triclinic BaAl2P4O14 [P-1, no. 2], electron carriers by HSE06 + spin-orbit coupling → Seebeck coefficient at 600 K (doping 1e+18 per cm³) -524 μV/K, Seebeck coefficient at 600 K (doping 1e+19 per cm³) -327 μV/K, Seebeck coefficient at 600 K (doping 1e+20 per cm³) -147 μV/K, Seebeck coefficient at 600 K (doping 1e+21 per cm³) -30 μV/K
alpha-WO3 [P4/ncc, no. 130], electron carriers by HSE06 + spin-orbit coupling → Seebeck coefficient at 600 K (doping 1e+18 per cm³) -579 μV/K, Seebeck coefficient at 600 K (doping 1e+19 per cm³) -380 μV/K, Seebeck coefficient at 600 K (doping 1e+20 per cm³) -184 μV/K, Seebeck coefficient at 600 K (doping 1e+21 per cm³) -33 μV/K
anhydrite III (CaSO4) [P6222, no. 180], hole carriers by HSE06 + spin-orbit coupling → Seebeck coefficient at 600 K (doping 1e+18 per cm³) 756 μV/K, Seebeck coefficient at 600 K (doping 1e+19 per cm³) 557 μV/K, Seebeck coefficient at 600 K (doping 1e+20 per cm³) 360 μV/K, Seebeck coefficient at 600 K (doping 1e+21 per cm³) 170 μV/K
triclinic LiC5H3O2N4·2H2O [P1, no. 1], electron carriers by HSE06 + spin-orbit coupling → Seebeck coefficient at 600 K (doping 1e+18 per cm³) -693 μV/K, Seebeck coefficient at 600 K (doping 1e+19 per cm³) -495 μV/K, Seebeck coefficient at 600 K (doping 1e+20 per cm³) -297 μV/K, Seebeck coefficient at 600 K (doping 1e+21 per cm³) -111 μV/K
zinc-blende GaN, electron carriers by r2SCAN + spin-orbit coupling → Seebeck coefficient at 600 K (doping 1e+18 per cm³) -363 μV/K, Seebeck coefficient at 600 K (doping 1e+19 per cm³) -178 μV/K, Seebeck coefficient at 600 K (doping 1e+20 per cm³) -56 μV/K
monoclinic barium platinum phosphide BaPt2P3 [P21/c, no. 14], hole carriers by HSE06 + spin-orbit coupling → Seebeck coefficient at 600 K (doping 1e+18 per cm³) 298 μV/K, Seebeck coefficient at 600 K (doping 1e+19 per cm³) 374 μV/K, Seebeck coefficient at 600 K (doping 1e+20 per cm³) 218 μV/K, Seebeck coefficient at 600 K (doping 1e+21 per cm³) 91 μV/K
tetragonal indium aluminum antimonide In2AlSb3 [I-4m2, no. 119], hole carriers by r2SCAN + spin-orbit coupling (remark: The undoped crystal's own electrons and holes change the coefficient by 10 μV/K or more up to 10¹⁹ per cm³ at 900 K, and the second set's often at heavier doping and lower temperature too. Those values hang on the gap, and on giving electrons and holes the same relaxation time. r2SCAN usually makes a gap too narrow. HSE06 gives these bands a gap of 0.70 eV) → Seebeck coefficient at 600 K (doping 1e+18 per cm³) 490 μV/K, Seebeck coefficient at 600 K (doping 1e+19 per cm³) 308 μV/K, Seebeck coefficient at 600 K (doping 1e+20 per cm³) 146 μV/K, Seebeck coefficient at 600 K (doping 1e+21 per cm³) 52 μV/K
cubic ordered In0.75Al0.25P [P-43m, no. 215], hole carriers by r2SCAN + spin-orbit coupling → Seebeck coefficient at 600 K (doping 1e+18 per cm³) 669 μV/K, Seebeck coefficient at 600 K (doping 1e+19 per cm³) 472 μV/K, Seebeck coefficient at 600 K (doping 1e+20 per cm³) 277 μV/K, Seebeck coefficient at 600 K (doping 1e+21 per cm³) 107 μV/K